First-principles data

formula  symmetry  case  method  result
TiSnPt2Se8  -  sheet  HSE03  electron affinity 4.66 eV
Al₂GeSe(101) surface  I4̄2d  outermost layer half a layer of Al, subsurface Ge, from the bulk band edges  DFT-HSE06  surface electron affinity 3.52 eV
Ga₅PAs₃Sb(112̄0) surface  R3m  t_film = 4.0 Å  GAM  surface electron affinity 3.52 eV
TaNiGa(100) surface  F4̄3m  outermost layer Ni, subsurface TaGa, from the bulk band edges  DFT-r2SCAN  surface electron affinity 4.34 eV
Mg₆TiO₈(100) surface  Fm3̄m  outermost layer Mg₂TiO₄, subsurface O, from the bulk band edges  DFT-r2SCAN  surface electron affinity 1.94 eV
zirconium tungstate (ZrW₂O₈)  -  N substitutional on O (1-fold site) in a sheet, sublattice concentration 1/24  DFT-PBEsol  electron affinity 7.42 eV
Gd₂(C₃H₂O₆)₃·6H₂O(0001) surface  R32  outermost layer Gd, subsurface 3 O, from the bulk band edges  r2SCAN+rVV10  surface electron affinity 2.75 eV
C₁₀H₁₂Br₁₀S₈(001) surface  P1̄  outermost layer H, subsurface H and C, from the bulk band edges  DFT-HSE06  surface electron affinity 3.47 eV